Compound; Functional; Remark; Calculated Tauc gap [eV]; Refractive index at 633 nm
amorphous SiYAlON (32.9 at.% Si, 4.8 at.% Y, 2.4 at.% Al, 26.3 at.% O and 33.5 at.% N); r2SCAN with HSE06's shift; a learned potential made the glass; 4.638; 1.897
amorphous Ba38W5Te57 oxide; r2SCAN with HSE06's shift; a learned potential made the glass; 3.84; 1.914